Cd5OS4 in No. 119 was studied in r2SCAN+rVV10, where its unit cell volume equals 456.2 Å³, its number of formula units Z equals 2 and its volume per atom equals 22.81 Å³.